Simulation summary

Pt2Ni2Cu5Al (No. 5) was studied in r2SCAN meta-GGA, where its cell volume V equals 246.8 Å³, its number of atoms in the cell equals 20 and its volume per atom equals 12.34 Å³. Within r2SCAN meta-GGA, AlIn3S2Se4 (No. 8) is found to have a cell volume V (20 atoms) of 644.6 Å³ and a volume per atom of 32.23 Å³. FrIF (No. 139) was studied in r2SCAN+rVV10, where its unit cell volume (12 atoms) equals 418.0 Å³. Within DFT (PBEsol), Ca2AgSn (No. 38) is found to have a volume of the unit cell (8 atoms) of 214.1 Å³ and a volume per atom of 26.76 Å³. Within DFT-LDA, TaNb2Co2Mo (No. 65) is found to have a unit cell volume (12 atoms) of 170.6 Å³ and a volume per atom of 14.22 Å³. Ca3HfZn10 (No. 71) was studied in r2SCAN meta-GGA, where its volume of the unit cell equals 528.1 Å³ and its number of formula units Z equals 2. Within PET-OMAD-S (machine-learned potential), Ga2Al3As5 (No. 160) is found to have a volume of the unit cell (hexagonal axes) of 685.0 Å³, a number of formula units Z of 3 and a volume per atom of 22.83 Å³. Within PET-OMat-S+D3(BJ) (machine-learned potential), Bi2Sb2S3Te3 (No. 8) is found to have a unit cell volume (20 atoms) of 572.1 Å³ and a volume per atom of 28.60 Å³. PuFe3B2 (No. 191) was studied in AM05 (remark: doubtful), where its unit cell volume (Z = 1) equals 59.93 Å³. WOsPt (Pnma) was studied in r2SCAN meta-GGA, where its unit cell volume equals 180.0 Å³ and its number of atoms in the cell equals 12. Within rMS-RPBEl, Mg2ZnCdS3Se (No. 123) is found to have a unit-cell volume of 154.2 Å³ and a number of atoms in the cell of 8. CdGeO3 ilmenite (R-3) was studied in DFT (PBEsol), where its unit cell volume (hexagonal axes, 30 atoms) equals 340.8 Å³. NaCl-type LaS was studied in PW91, where its cell volume equals 206.0 Å³ and its number of formula units Z equals 4. Within MACE-MPA-0+D3(BJ) (machine-learned potential), YOI (R-3m) is found to have a unit cell volume (hexagonal axes, 18 atoms) of 426.8 Å³. Within PET-OMat-S (machine-learned potential), ZrNbN2 (No. 187) is found to have a unit cell volume of 45.83 Å³ and a number of formula units Z of 1. Within r2SCAN meta-GGA, VRuIr6 (No. 221) is found to have a conventional cell volume of 446.1 Å³ and a number of formula units Z of 4. Within r2SCAN+rVV10, C13H12N4O3S (No. 11) is found to have a unit-cell volume (Z = 2) of 643.5 Å³ and a volume per atom of 9.750 Å³. BaMgAl2Si (No. 107) was studied in DFT (PBEsol), where its unit cell volume equals 230.3 Å³ and its number of atoms in the cell equals 10. Within optPBE-vdW, Ti3Co2Ag (No. 123) is found to have a unit cell volume (Z = 1) of 88.07 Å³ and a volume per atom of 14.68 Å³. Ca2HFCl2 (No. 115) was studied in DFT (PBEsol), where its cell volume V equals 98.27 Å³ and its number of atoms in the cell equals 6. Within PBE+D3(BJ), P6TeSe5 (No. 156) is found to have a volume of the conventional unit cell of 238.3 Å³ and a number of atoms in the cell of 12. Within OFR2, YSn (No. 63) is found to have a unit cell volume of 214.4 Å³ and a number of atoms in the cell of 8. Zn2Al (No. 71) was studied in OFR2, where its unit cell volume equals 89.16 Å³, its number of formula units Z equals 2 and its volume per atom equals 14.86 Å³. Within r2SCAN meta-GGA, CaGeTe2 (No. 74) is found to have a unit-cell volume of 959.4 Å³ and a number of atoms in the cell of 32. Within r2SCAN meta-GGA, Li4HgAs2 (R-3m) is found to have a volume of the conventional unit cell (hexagonal axes, 21 atoms) of 437.9 Å³. Cs2BaKrO2 (R-3m) was studied in rev-vdW-DF2, where its cell volume (hexagonal axes, 18 atoms) equals 552.1 Å³. InGaSc2O6 (No. 146) was studied in DFT (PBEsol), where its cell volume (hexagonal axes) equals 341.5 Å³, its number of formula units Z equals 3 and its volume per atom equals 11.38 Å³. B2 AuZn was studied in r2SCAN meta-GGA, where its unit-cell volume equals 31.49 Å³ and its number of formula units Z equals 1. KYb(NH2)4 (C2/c) was studied in r2SCAN meta-GGA, where its volume of the conventional unit cell (56 atoms) equals 599.2 Å³ and its volume per atom equals 10.70 Å³. Within DFT (PBEsol), LiTlInNbTe4 (No. 23) is found to have a volume of the conventional unit cell of 485.8 Å³ and a number of atoms in the cell of 16. Hf5O2N5 (No. 12) was studied in r2SCAN meta-GGA, where its volume of the conventional unit cell equals 278.6 Å³ and its number of formula units Z equals 2. Within r2SCAN meta-GGA, Ta5Cr2C5 (No. 139) is found to have a unit cell volume (24 atoms) of 276.2 Å³.